Simulation summary

According to r2SCAN, Mg2Rh5Ge (space group Pbam) has an energy above hull of 72 meV/atom, a cohesive energy of 4.74 eV/atom, a states at Fermi level of 0.72 per eV per atom, an unenhanced Sommerfeld coefficient of 13.52 mJ/(mol K²) and a density of 9.35 g/cm³.